First-principles data

Sn₃Rh₂S₃ in R3̄ | DFT-r2SCAN | r2SCAN band gap before spin-orbit correction: 0.67 eV
HgLiPO₄ in P4̄2₁m | DFT-r2SCAN | r2SCAN band gap before spin-orbit correction: 2.50 eV
Th₂Rb₂S₅ in Cmce | DFT-r2SCAN | r2SCAN band gap before spin-orbit correction: 1.57 eV
ThHgNa₂S₄ in P2/m | DFT-r2SCAN | r2SCAN band gap before spin-orbit correction: 1.51 eV
C₈H₈N₂O₃ in P1̄ | DFT-r2SCAN | r2SCAN band gap before spin-orbit correction: 3.21 eV